{"formula": "Al4Ir2Fe", "sg": "I4/mmm", "xc": "MACE-MPA-0 (machine-learned potential)", "unit cell volume [Å³]": 204.2, "number of formula units Z": 2}
{"formula": "sigma-phase OsW2", "xc": "r2SCAN", "volume of the unit cell [Å³]": 463.5, "number of atoms in the cell": 30}
{"formula": "Ni2NdO4", "sg": "I4_1/a", "xc": "PBE", "unit cell volume [Å³]": 322.0, "number of atoms in the cell": 28}
{"formula": "Al4GaN2P3", "sg": "I-4m2", "xc": "HISS+SOC", "cell volume V [Å³]": 310.7, "number of atoms in the cell": 20}
{"formula": "Cu2AuAgSr2Si4", "sg": "C222", "xc": "MS1", "unit-cell volume [Å³]": 370.7, "number of atoms in the cell": 20, "volume per atom [Å³]": 18.54}
{"formula": "BeCsAs", "sg": "P-6m2", "xc": "PBEsol", "volume of the unit cell [Å³]": 76.38, "number of atoms in the cell": 3}
{"formula": "SnAl2IBr5", "sg": "P1", "xc": "HSE06+D3", "conventional cell volume [Å³]": 329.1, "number of formula units Z": 1, "volume per atom [Å³]": 36.57}
{"formula": "zinc-blende gallium(III) nitride", "sg": "F-43m", "xc": "r2SCAN", "unit cell volume (8 atoms) [Å³]": 91.00}
{"formula": "Pd12Ti6Mg", "sg": "R-3", "xc": "r2SCAN", "cell volume (hexagonal axes) [Å³]": 871.0, "number of atoms in the cell": 57}
{"formula": "ordered Mg0.25Zn0.75S0.25Se0.75", "sg": "Pm", "xc": "LDA", "unit-cell volume [Å³]": 348.2, "number of atoms in the cell": 16}
{"formula": "WNi7", "sg": "Fm-3m", "xc": "PBEsol", "unit cell volume [Å³]": 351.5, "number of formula units Z": 4}
{"formula": "InZnPd4Sc2", "sg": "R-3m", "xc": "PBEsol", "unit cell volume (hexagonal axes) [Å³]": 390.6, "number of atoms in the cell": 24, "volume per atom [Å³]": 16.27}
{"formula": "TaNbNi2", "sg": "P4/mmm", "xc": "PBEsol", "unit cell volume [Å³]": 55.25, "number of atoms in the cell": 4, "volume per atom [Å³]": 13.81}
{"formula": "zirconium monosulfide", "sg": "P6_3/mmc", "xc": "LDA", "volume of the unit cell [Å³]": 67.12, "number of formula units Z": 2}
{"formula": "Zr3O", "sg": "R-3c", "xc": "r2SCAN", "cell volume (hexagonal axes) [Å³]": 432.0, "number of formula units Z": 6}
{"formula": "Ba2S3", "sg": "I4_1md", "xc": "r2SCAN", "volume of the conventional unit cell [Å³]": 583.4, "number of formula units Z": 4}
{"formula": "GaYN2", "sg": "P2/m", "xc": "r2SCAN0", "conventional cell volume (Z = 3) [Å³]": 143.6, "volume per atom [Å³]": 11.96}
{"formula": "WTaGe", "sg": "P-62m", "xc": "r2SCAN", "volume of the unit cell [Å³]": 143.3, "number of atoms in the cell": 9}
{"formula": "Ni2CoCu", "sg": "F-43m", "xc": "SevenNet-l3i5 (machine-learned potential)", "unit cell volume (Z = 4) [Å³]": 176.0, "volume per atom [Å³]": 11.00}
{"formula": "Ti2Y2Si2H", "sg": "I4/mmm", "xc": "r2SCAN+rVV10", "volume of the conventional unit cell (Z = 2) [Å³]": 245.4, "volume per atom [Å³]": 17.53}
{"formula": "Pt2Ta2HfS10", "sg": "C2/m", "xc": "r2SCAN+D3(BJ)", "unit cell volume [Å³]": 602.1, "number of atoms in the cell": 30}
{"formula": "gamma-H4NBr", "sg": "P4/nmm", "xc": "LDA", "conventional cell volume (Z = 2) [Å³]": 118.9}
{"formula": "SnPbP2", "sg": "P3m1", "xc": "PBE+D3(BJ)", "conventional cell volume [Å³]": 121.0, "number of formula units Z": 1, "volume per atom [Å³]": 30.24}
{"formula": "B2 NiGa", "sg": "Pm-3m", "xc": "HSE06", "cell volume (Z = 1) [Å³]": 23.98}
{"formula": "Ag3GeTe4", "sg": "Pmn2_1", "xc": "r2SCAN", "unit cell volume (Z = 2) [Å³]": 495.8}
{"formula": "SnLa3O", "sg": "Pm-3m", "xc": "AM05", "unit cell volume [Å³]": 124.4, "number of formula units Z": 1}
{"formula": "silicon", "sg": "P4_32_12", "xc": "optB88-vdW", "unit cell volume (12 atoms) [Å³]": 222.9}
{"formula": "ordered PbS0.4Se0.6", "sg": "I4/mmm", "xc": "PET-OMAD-S (machine-learned potential)", "volume of the conventional unit cell [Å³]": 547.5, "number of atoms in the cell": 20}
{"formula": "AgRuNb2", "sg": "P4/mmm", "xc": "rev-vdW-DF2", "unit-cell volume [Å³]": 66.52, "number of formula units Z": 1}
{"formula": "tantalum borate", "sg": "I4_1/amd", "xc": "r2SCAN+rVV10", "unit cell volume (24 atoms) [Å³]": 211.0}
{"formula": "Hf2TiS4Se2", "sg": "P-3m1", "xc": "vdW-DF3-opt1", "unit cell volume (Z = 1) [Å³]": 195.3}
{"formula": "AuNa2", "sg": "I4/mcm", "xc": "LDA", "unit cell volume [Å³]": 278.4, "number of formula units Z": 4}